Computed values

compound & space group & system & method & remark & result \\
\hline
HoPdBi & F-43m & holes & r2SCAN + spin-orbit coupling & The undoped crystal's own electrons and holes change the coefficient by 10 μV/K or more up to 10¹⁹ per cm³ at 300 K, up to 10²⁰ at 600 K and up to 10²⁰ at 900 K, and the second set's often at heavier doping and lower temperature too. Those values, of which some even have their sign reversed, hang on the gap, and on giving electrons and holes the same relaxation time. In the DFT code and without spin-orbit coupling, HSE06 gives these bands a gap of 0.15 eV & highest power factor over relaxation time (300 K) 3.2 ×10¹⁰ W/(m K² s); highest power factor over relaxation time (600 K) 9.8 ×10¹⁰ W/(m K² s); highest power factor over relaxation time (900 K) 18 ×10¹⁰ W/(m K² s) \\
CaPdTe & P6$_{3}$/mmc, no. 194 & n-type conduction & HSE06 + spin-orbit coupling & - & highest power factor over relaxation time (with a coefficient of at least 100 microvolt per K, 300 K) 1.4 ×10¹⁰ W/(m K² s) \\
N$_{8}$Si$_{6}$Sr & Imm2, no. 44 & n-type conduction & HSE06 + spin-orbit coupling & - & highest power factor over relaxation time (300 K) 6.3 ×10¹⁰ W/(m K² s); highest power factor over relaxation time (600 K) 15 ×10¹⁰ W/(m K² s); highest power factor over relaxation time (900 K) 21 ×10¹⁰ W/(m K² s) \\
BaY$_{2}$F$_{8}$ (BYF) & C2/m, no. 12 & n-type conduction & HSE06 + spin-orbit coupling & - & highest power factor over relaxation time (300 K) 6.4 ×10¹⁰ W/(m K² s); highest power factor over relaxation time (600 K) 16 ×10¹⁰ W/(m K² s); highest power factor over relaxation time (900 K) 25 ×10¹⁰ W/(m K² s) \\